crystal & symmetry & theory & cell volume [Å³] & number of formula units Z \\
\hline
AuNi$_{2}$Pd$_{3}$Zn$_{6}$ & I4mm & r²SCAN & 322.3 & 2 \\